First-principles data

1. SnSi2CGe2 (Imm2), (100) surface, 5.4 Å film: PBE (remark: doubtful: it includes the strain energy of another functional's geometry) surface energy per unit area 0.58 J m⁻²